Simulation summary

hybrid DFT (HSE06) predicts that Ti2FePdSb2 [I-42d] has a cell volume of 427.5 Å³, a number of atoms in the cell of 24 and a volume per atom of 17.81 Å³.

DFT (r2SCAN) gives YGeSbTe4 [P21/m] a cell volume (14 atoms) of 465.6 Å³.

PET-OMat-S (machine-learned potential) predicts that KTiH3 [Pm-3m] (remark: not the ground state) has a cell volume (Z = 1) of 64.42 Å³.

PET-OMAD-S (machine-learned potential) gives Ga2PAs [C2] a cell volume of 170.9 Å³ and a number of formula units Z of 2.